compound  space group  method  elastic constant (C46) [GPa]
Sc5PS5  C2/m  DFT-r2SCAN  -0.6